Compound	Space group	Case	Method	E_surf [J m⁻²]
yttrium manganese tin germanide (YMn6Sn4Ge2)	P6/mmm	(0001) slab	DFT (r2SCAN)	0.83
ScTi4C4O(130) surface	I4/m	-	DFT (r2SCAN)	1.58
intermetallic Ti3NbAl2(10-11) surface	P-3m1	-	DFT (PBEsol)	2.37
Ag3SbTe4(20-1) surface	C2/m	-	r2SCAN+rVV10	0.53
Hf3NbCN2(010) surface	Imm2	4.5 Å thick	DFT (r2SCAN)	1.63
cadmium uranium oxide (Cd2UO5)	C2/c	(100) slab, O termination above Cd	DFT (r2SCAN)	0.72
intermetallic AuIn(211) surface	Pnma	-	RPBE	0.37
barium rhodium hydride (Ba8Rh2H)	C2/m	(100) slab	r2SCAN+rVV10	0.32
Be2GeO4(110) surface	I-4	-	DFT (r2SCAN)	1.71
MgSi5P2	P-4m2	(110) surface	r2SCAN+rVV10	1.17
intermetallic LiSr4In3(01-18) surface	R-3m	-	r2SCAN+rVV10	0.67
intermetallic ErOs2(10-11) surface	P63/mmc	a half layer of Os termination above ErOs	DFT (r2SCAN)	2.39